DFT results

Compound	Space group	Theory	Result
BaNiS2	P4/nmm, No. 129	DFT (r2SCAN)	distance between the nearest nickel and sulfur atoms 2.30 Å; distance between the nearest barium and sulfur atoms 3.14 Å
Cs2TcF6	P-3m1	DFT (r2SCAN)	distance between the nearest technetium and fluorine atoms 1.95 Å; distance between the nearest cesium and fluorine atoms 3.14 Å